Calculated properties

crystal  symmetry  functional  result
silver cadmium aluminum sulfide (AgCd2AlS4)  I-42m, #121  HSE06  computed least direct gap 2.50 eV
manganese cobalt copper nitride (MnCo2CuN)  P4/mmm, #123  r2SCAN  absorption of a small sphere in water (400 to 700 nm) 16 μm²/μm³; absorption of a small sphere in water (700 to 1350 nm) 5.9 μm²/μm³